Simulation summary

BaSr(CN₂)Br₂ (No. 8); r²SCAN shifted to the HSE06 gap; refractive index n (λ → ∞) 1.81; electronic contribution to the dielectric constant 3.27; real refractive index (589 nm) 1.84; optical anisotropy Δn in the long-wavelength limit 0.227; double refraction for 589 nm light 0.250; Abbe number 34
MnSn2 (I4/mcm), neutral Sn vacancy, Sn-rich; r2SCAN meta-GGA; E_f 0.9 eV
MgTi2W (P4/mmm); HSE06 hybrid DFT; density of electronic states g(E) within roughly 0.2 eV on either side of the Fermi level 0.628 states/eV per atom; average electron speed at the Fermi level 2.939 10⁵ m/s
ZrN(100) on top of cubic NbN(100); r²SCAN+rVV10; work of separation 3.29 J/m²; minimum interfacial distance 2.19 Å; contact potential difference Φ(ZrN) − Φ(NbN) -1.20 eV
BiMnO2Cl (P21/m); r²SCAN+U+rVV10; valence band DOS mass 11 m_0; effective density of states in the valence band at 300 K 8.7e+20 cm^-3; separation of the two highest valence bands in the VBM spin channel 0.13 eV
R-3c LaCuO3(01-12) on P4/mmm CoPt(001); r²SCAN+rVV10; work of separation 4.71 J/m²; minimum interfacial distance 1.85 Å; contact potential difference Φ(LaCuO₃) − Φ(CoPt) 1.82 eV
SrMn₂As₂ (No. 139); r2SCAN meta-GGA; elastic tensor component C11 116 GPa; elastic tensor component C12 17.1 GPa; elastic tensor component C13 29.2 GPa; elastic tensor component C33 80.8 GPa; elastic tensor component C44 10.6 GPa; elastic tensor component C66 30.8 GPa
WZr₂Mo₂C₅ (No. 160); PET-OMAD-S (machine-learned potential); G_Hill 118.0 GPa; Hill Young's modulus EH 310.2 GPa; elastic stiffness coefficient c11 444.6 GPa; elastic stiffness coefficient c12 192.4 GPa; elastic stiffness coefficient c13 202.4 GPa; elastic stiffness coefficient c33 430.4 GPa
rock salt VC (No. 225); r2SCAN meta-GGA; G-modulus 229 GPa; Young's modulus 555 GPa; vs expt.: shear modulus 163 GPa (polycrystal, 298 K), Young's modulus 422 GPa
ZrCu₄Ag (No. 216); r2SCAN meta-GGA; density of states at the Fermi level 0.61 per eV per atom
Be₈Hg₂Po₇Te₃ (No. 1), Hᵢ center; r²SCAN, against HSE06's band edges; donor transition level below the conduction band minimum 1.51 eV; acceptor level above the VBM 0.47 eV; min(ET − EV, EC − ET) for the deepest defect level 0.47 eV; formation energy of H_i⁺ at the VBM 1.31 eV
Tl₅AcSe₄ (No. 12); r²SCAN+rVV10; principal EFG component Vzz at the Ac site 6.81 ×10²¹ V/m²; electric field gradient asymmetry η at the actinium nucleus 0.40